optB88-vdW gives the (100) surface of Ti2PdSi2 [P4/mbm] (6.2 Å film) a work function φ of 3.91 eV. r²SCAN gives the (0001) surface of Ti6Pb2O [P-3m1] (ending in Pb over 3 Ti) a work function φ of 4.10 eV. r²SCAN gives the (210) surface of HfZr2Ge [P42/n] a work function φ of 3.73 eV. r2SCAN+rVV10 gives the (101) surface of BaCdSb2 [I4/mmm] (ending in half a plane of Sb over Sb and Cd) a work function φ of 3.97 eV. r²SCAN gives the (001) surface of FePd7 [I4/mmm] (2 Pd termination above 2 Pd and FePd) a work function φ of 5.10 eV. r²SCAN gives the (131) surface of PrCuGe2 [Cmcm] (ending in Cu over Ge) a work function φ of 3.94 eV. r²SCAN predicts that the (100) surface of Heusler Cu2HfAl [Fm-3m] (ending in 2 Cu over HfAl) has a work function φ of 4.56 eV. r²SCAN gives the (110) surface of BiCu3Se4 [I-42m] (Se termination above 2 Cu) a work function φ of 5.42 eV. GGA-PBEsol gives the (010) surface of MoRuAl4 [Cmmm] (4.2 Å film) a work function φ of 3.47 eV. GGA-PBEsol predicts that the (001) surface of Li4RuH5 [I4/m] has a work function φ of 3.02 eV. GGA-PBEsol predicts that the (010) surface of La4Bi2AsN2 [C2/m] (4.2 Å film) has a work function φ of 2.59 eV. r²SCAN predicts that the (10-10) surface of BiRhGeO6 [P-31c] (a half-occupied layer of Bi2O4 termination above RhGe) has a work function φ of 5.30 eV. r²SCAN gives the (0001) surface of Sc3ZrAl8 [R3m] (ending in 3 Al over Sc, Al and Zr) a work function φ of 4.53 eV. GGA-PBEsol gives the (10-13) surface of SrNi2Ge [P63/mmc] (no spin) a work function φ of 3.47 eV. When WSi2 (I4/mmm) is measured, the work function is 4.7 eV (300 K). r²SCAN gives the (10-11) surface of hexagonal WSi2 (Si termination above WSi) a work function φ of 4.83 eV. r²SCAN predicts that the (101) surface of MgVRhIr [P4mm] (ending in Rh over V) has a work function φ of 4.28 eV. r²SCAN predicts that the (001) surface of FeNiAl2 [P4/mmm] (a half-occupied layer of Al termination above FeNi) has a work function φ of 4.11 eV. r²SCAN gives the (210) surface of TiP2 [Pnma] (Ti termination above P) a work function φ of 4.46 eV. r²SCAN predicts that the (110) surface of TaRhAl2 [P4/mmm] (12.4 Å film) has a work function φ of 4.49 eV. r²SCAN gives the (111) surface of Heusler LuNi2Sn [Fm-3m] (ending in Lu over Ni) a work function φ of 2.74 eV. r²SCAN predicts that the (510) surface of Ni3Sn4 [C2/m] (no spin) has a work function φ of 4.47 eV. r²SCAN predicts that the (100) surface of Sr3Ir4Sn4 [I-43m] (2 Ir termination above 2 Sn) has a work function φ of 4.62 eV. r²SCAN predicts that the (110) surface of NdOs4B4 [P42/n] (B termination above Os) has a work function φ of 5.23 eV. HISS predicts that the (100) surface of Y4Ru3Ni [I4/mmm] (9.5 Å film) has a work function φ of 3.49 eV. r2SCAN+rVV10 predicts that the (010) surface of Sc3Sb2Se [Immm] has a work function φ of 3.59 eV. r²SCAN predicts that the (100) surface of Ti3TaN4 [Pm-3m] (Ti2N2 termination above TiTaN2) has a work function φ of 2.78 eV. GGA-PBEsol predicts that the (0001) surface of CrTc2C2 [P63/mmc] (no spin) has a work function φ of 4.40 eV. r²SCAN gives the (001) surface of Fe3NiAl4 [P4/mmm] (ending in Ni over Al) a work function φ of 4.58 eV. GGA-PBEsol gives the (110) surface of TiNbO4 [I41md] (7.1 Å film) a work function φ of 4.47 eV. GGA-PBEsol predicts that the (100) surface of NbW4Mo [C2/m] (3.9 Å film) has a work function φ of 4.38 eV. r²SCAN predicts that the (100) surface of LiCaSi2 [Pnma] (ending in Ca over Si) has a work function φ of 3.56 eV. r²SCAN predicts that the (100) surface of YScCu2As4 [P4mm] (YCuAs2 termination above ScCuAs2) has a work function φ of 3.96 eV.